First-principles data

Ti₄S₇Te (space group #160) by r2SCAN meta-GGA → volume of the conventional unit cell (hexagonal axes, 36 atoms) 747.1 Å³
CaPbCu₄O₆ (space group #11) by r2SCAN+rVV10 → volume of the conventional unit cell 308.6 Å³, number of formula units Z 2
sodium lanthanum oxide (NaLaO₂) (space group #166) by GGA-PBEsol → volume of the conventional unit cell (hexagonal axes, 12 atoms) 190.7 Å³, volume per atom 15.89 Å³
BaLaRh₂Ge₂ (space group #99) by GGA-PBEsol → volume of the conventional unit cell (Z = 1) 137.5 Å³, volume per atom 22.92 Å³
Mg2Cd2ZnTe5 (space group R3m) by PET-MAD-S 1.6 (machine-learned potential) → volume of the conventional unit cell (hexagonal axes, 30 atoms) 799.9 Å³
Si₃P₄ (space group #227) by MS1 → volume of the conventional unit cell 948.3 Å³, number of formula units Z 8
InGaSc₂N₄ (space group #6) by r2SCAN meta-GGA → volume of the conventional unit cell 111.3 Å³, number of formula units Z 1, volume per atom 13.91 Å³
copper(II) titanate (CuTiO₃) (space group #62) by r2SCAN meta-GGA → volume of the conventional unit cell (20 atoms) 199.3 Å³
CsBiSSe (space group #160) by r2SCAN meta-GGA → volume of the conventional unit cell (hexagonal axes) 389.6 Å³, number of formula units Z 3, volume per atom 32.47 Å³
Ba₃Lu₂O₅Cl₂ (space group #139) by optB86b-vdW → volume of the conventional unit cell (24 atoms) 465.6 Å³
Fe₅Co₂PdNi₂ (space group #123) by PET-OMat-S (machine-learned potential) → volume of the conventional unit cell (10 atoms) 119.9 Å³, volume per atom 11.99 Å³
WReB (space group Ima2) by r2SCAN meta-GGA → volume of the conventional unit cell (Z = 4) 142.3 Å³